Simulation summary

La₆CoSn₂S₁₄ in P3, trigonal was studied in r²SCAN, where its Co atomic magnetic moment μ(Co) equals 2.51 μ_B.